DFT results

We ran DFT (PBE) on TaWC (tantalum tungsten carbide) (P3m1, trigonal) and found that its cell volume V (Z = 1) is 39.79 Å³. We ran PET-MAD-S 1.6 (machine-learned potential) on BiF3 (bismuth fluoride) (Cmcm, orthorhombic) and found that its volume of the unit cell (Z = 4) is 216.2 Å³. We ran r2SCAN meta-GGA on Cs2GeF2Cl4 (I4/mmm, tetragonal) and found that its cell volume V is 506.9 Å³, its number of formula units Z is 2 and its volume per atom is 28.16 Å³. When D022 TaNi3 (I4/mmm) is calculated with DFT-LDA, the volume of the conventional unit cell is 92.43 Å³, the number of atoms in the cell is 8 and the volume per atom is 11.55 Å³. We ran r2SCAN meta-GGA on AgCr2O4(SO4)2 (P-1, triclinic) and found that its volume of the conventional unit cell (34 atoms) is 476.0 Å³ and its volume per atom is 14.00 Å³. We ran r2SCAN meta-GGA on intermetallic SrCuBi (P6_3/mmc, hexagonal) and found that its unit-cell volume (Z = 2) is 166.2 Å³. We ran r2SCAN meta-GGA on SrLaO4 (Cm) and found that its unit-cell volume (Z = 2) is 193.7 Å³ and its volume per atom is 16.14 Å³. When MgCoF4 (magnesium cobalt fluoride) (Cmmm, orthorhombic) is calculated with PET-OMat-S (machine-learned potential), the cell volume (Z = 2) is 140.9 Å³.